DFT results

Rb3(CO3)F [R-3c] by r2SCAN+rVV10, harmonic, at constant volume => harmonic heat capacity at 298 K by r2SCAN 156.0 J/(mol K)
Th4CS3 [#65] by r2SCAN, harmonic, at constant volume => harmonic heat capacity at 298 K by r2SCAN 182.4 J/(mol K)